formula, symmetry, theory, G [GPa], E-modulus [GPa], Poisson ratio, volumetric mass density [g/cc], K [GPa], elastic anisotropy index Aᵁ
La3AgZn, Cmcm, DFT (r2SCAN), 20.3, 51.4, 0.27, 6.65, 36.6, 0.61